First-principles data

CaCu₃Ge₄O₁₂ (No. 204) by r2SCAN+U (remark: not an altermagnet) → spin polarisation of a current along its best direction 0.00 %, largest altermagnetic splitting 0.00 eV, mean altermagnetic splitting 0.000 eV